Computed values

Within HSE06, La2AgAs2O in C2/m (+0.8% uniaxial strain along [001]) is found to have a longest distance from La to its first shell of neighbours of 2.494 Å and a mean transverse strain of -0.273 %.